DFT results

Ba₂CuAsO in P2₁/m, at 300 K | r2SCAN+rVV10 | κL,a 2.0 W m-1 K-1 | κL along b 2.9 W m-1 K-1 | lattice thermal conductivity along the c axis 2.1 W m-1 K-1
SrP₄ in P2₁/c | HSE06 | calculated direct band gap 1.360 eV
Tl₃Ni₂F₇ in Cmmm | r2SCAN+U+rVV10 | hull distance 7 meV atom⁻¹ | mass per unit volume 8.02 g/cm3 | energy of formation including the spin-orbit interaction -2.072 eV atom⁻¹
ScAuGe in P63mc | r²SCAN | abs. cross section per particle volume (small sphere in water, 400–700 nm) 9.6 μm²/μm³ | abs. cross section per particle volume (small sphere in water, 700–1350 nm) 2.9 μm²/μm³
C₂H₁₀CeCl₃O₃ in P-1 | r2SCAN+rVV10 | B0 21 GPa
TlPrTe₂ in R-3m | r2SCAN+rVV10 (remark: 4f levels left out) | hull distance 0.0 meV atom⁻¹ | mass per unit volume 6.86 g/cm3 | energy of formation including the spin-orbit interaction -1.216 eV atom⁻¹ [experiment: density 6.76 g/cm³ (α-NaFeO2 type, X-ray density)]
MnCr₂VTe₆ in R3 | r2SCAN+rVV10 | average volume per atom 25.4 Å^3/atom
α-quartz SiO2 in P3221, B on Si's site next to Zr on Si's site | PBE0 | ε(0/−) − Ev 2.46 eV
MgTiIrAl in F-43m, substitutional Ga on the Al site, in the growth that favours it most | r2SCAN with HSE06 band edges | midgap formation energy 0.03 eV
Li6MgTe4 in P-4m2, (118) surface | r²SCAN | surface ionisation energy 5.50 eV
SrAg₂Sn₂ in I4/mmm | r²SCAN | average partial charge on strontium by Bader partitioning 1.43 e | average partial charge on silver by Bader partitioning -0.63 e | average partial charge on tin by Bader partitioning -0.09 e
Ca₃Sn₂O₇ in Cmc2₁, (110)-oriented surface, terminated by O (out of CaO) over Ca (out of CaO) and SnO₂, from the bulk band edges | HSE06 | surface ionisation energy 7.09 eV
C₆H₄CdN₄S₂ in P2₁/m, p-type carriers | r2SCAN + spin-orbit coupling | (S²σ/τ)_max at T = 300 K 13 ×10¹⁰ W/(m K² s) | (S²σ/τ)_max at T = 600 K 18 ×10¹⁰ W/(m K² s) | (S²σ/τ)_max at T = 900 K 19 ×10¹⁰ W/(m K² s)
SrPd₃In₂ in P6/mmm, neutral vacancy on the Pd sublattice | r²SCAN | change in net spin moment caused by a single vacancy 0.00 μB
RbK2LuV2O8 in P-3m1 | r²SCAN | magnitude of CQ(K) 0.501 MHz | highest ν_NQR(K) 0.250 MHz | electric field gradient (EFG) Vzz at lutetium nuclei -3.28 ×10²¹ V/m² | Lu-site field-gradient asymmetry parameter 0.00 | magnitude of CQ(Lu) 276 MHz | highest ν_NQR(Lu) 59.2 MHz
ordered Ga₀.₅Al₀.₅N in I-42d | HSE06+D3 | average volume per atom 10.6 Å^3/atom